compound & symmetry & functional & result \\
\hline
anti-Ruddlesden-Popper Sr4Sb2O & I4/mmm & r2SCANh & unit cell volume (Z = 2) 427.7 Å³; volume per atom 30.55 Å³ \\
AgCrF4 & P21/c & r2SCAN+U & unit cell volume (Z = 2) 154.3 Å³ \\